Calculated properties

Task: estimate the HSE06+D3(BJ) result for orthorhombic Cl1 O1 Tl1 (space group #59).
Answer: cell volume 121.7 Å³, number of formula units Z 2 and volume per atom 20.29 Å³